crystal & functional & ideal work of separation [J m-2] & smallest cross-interface atomic separation [angstrom] & interfacial dipole energy [eV] \\
\hline
cubic AlAs(110)/tetragonal CdGeAs$_2$(100) & r2SCAN+rVV10 & 0.84 & 2.38 & 0.70 \\
SiC(110) (F$\bar{4}$3m)/cubic MgO(100) & r2SCAN+rVV10 & 1.80 & 1.73 & 2.54 \\